Simulation summary

* triclinic C10H7ClN4 [P-1, no. 2]: r2SCAN+rVV10 CBM effective mass 7.20 m0
* triclinic C16H11ClO2 [P-1, no. 2]: r2SCAN+rVV10 electron effective mass m_e* at 13° to [1−10] 2.5 m0, electron effective mass m_e* at 19° to [110] 4.0 m0